DFT results

Task: estimate the r2SCAN meta-GGA result for AuBa₂Zn₇ (space group P4̄m2).
Answer: unit-cell volume (Z = 1) 221.1 Å³

Task: estimate the r2SCAN meta-GGA result for Al₂Cu₂Se₅Zn (space group C222).
Answer: unit-cell volume (40 atoms) 872.0 Å³

Task: estimate the r2SCAN+rVV10 result for ClO₃Re (space group P2₁/c).
Answer: unit-cell volume (20 atoms) 356.8 Å³ and volume per atom 17.84 Å³

Q: What does Buckingham (force field) give for O₂Ti (space group Pnma)?
A: The unit-cell volume (Z = 4) is 205.2 Å³.

Q: What does PET-OMat-S (machine-learned potential) give for Hf₃NiPt₂Si₃ (space group P3m1)?
A: The unit-cell volume (Z = 1) is 161.6 Å³.

Task: estimate the r2SCAN meta-GGA result for B₂Li₈O₇ (space group P1̄).
Answer: unit-cell volume (17 atoms) 142.6 Å³ and volume per atom 8.390 Å³

Task: estimate the OFR2 result for CrTa₄ (space group R3̄m).
Answer: unit-cell volume (hexagonal axes) 247.3 Å³ and number of formula units Z 3

Q: What does r2SCAN meta-GGA give for NaPd₂ (space group Fd3̄m)?
A: The unit-cell volume is 424.8 Å³, the number of formula units Z is 8 and the volume per atom is 17.70 Å³.

Task: estimate the r2SCAN+rVV10 result for NbRuTi₂ (space group P4/mmm).
Answer: unit-cell volume (Z = 1) 63.74 Å³

Task: estimate the r2SCAN meta-GGA result for Cr₅Fe₂MnNb₄ (space group Amm2).
Answer: unit-cell volume (Z = 2) 334.6 Å³

Task: estimate the TM result for TaCo3Al2 (space group P4/mmm).
Answer: unit-cell volume 72.37 Å³, number of formula units Z 1 and volume per atom 12.06 Å³

Q: What does DFT (PBE) give for As₂Ga₃P (space group Cm)?
A: The unit-cell volume (Z = 4) is 545.2 Å³.

Task: estimate the rev-vdW-DF2 result for HfSe₃TeV (space group Pm) (remark: doubtful: the cell isn't fully relaxed).
Answer: unit-cell volume (Z = 2) 282.6 Å³

Q: What does SevenNet-0 (machine-learned potential) give for F₆LiOs (space group R3̄)?
A: The unit-cell volume (hexagonal axes) is 340.1 Å³, the number of atoms in the cell is 24 and the volume per atom is 14.17 Å³.

Task: estimate the DFT (PBE) result for AuIn₂Ni (space group P2/m).
Answer: unit-cell volume 245.7 Å³ and number of formula units Z 3

Task: estimate the DFT (PBEsol) result for MgCd3Zn4O8 (space group P3m1).
Answer: unit-cell volume 214.4 Å³, number of atoms in the cell 16 and volume per atom 13.40 Å³

Task: estimate the DFT (PBEsol) result for ZrGeO4 (space group P4/nbm).
Answer: unit-cell volume (12 atoms) 123.2 Å³

Q: What does r2SCAN+U give for O₁₂P₃SnTi₂ (space group R3̄c)?
A: The unit-cell volume (hexagonal axes, 108 atoms) is 1436 Å³.

Q: What does HSE06 hybrid DFT give for Ba₄F₆O (space group P4₂/nmc)?
A: The unit-cell volume (22 atoms) is 474.8 Å³.

Q: What does r2SCAN meta-GGA give for Hf₂Pt₅Sc₂Zr (space group P4/mmm)?
A: The unit-cell volume is 181.8 Å³ and the number of formula units Z is 1.

Q: What does BEEF-vdW give for CaSn₂SrZn₂ (space group P3m1)?
A: The unit-cell volume is 160.1 Å³ and the number of formula units Z is 1.

Task: estimate the PET-MAD-S 1.6 (machine-learned potential) result for NbRu₄Ti₃ (space group Pmmm).
Answer: unit-cell volume 119.7 Å³, number of formula units Z 1 and volume per atom 14.97 Å³

Task: estimate the HISS result for α-AuTi.
Answer: unit-cell volume 66.26 Å³ and number of atoms in the cell 4

Task: estimate the HSE06 hybrid DFT result for Pb₃S₂Se₄Zn₃ (space group P3m1).
Answer: unit-cell volume 347.0 Å³ and number of formula units Z 1